Simulation summary

tetragonal MnCuS$_{2}$ (110) [I-42d, tetragonal] | DFT-r2SCAN | surface energy 0.60 J/m²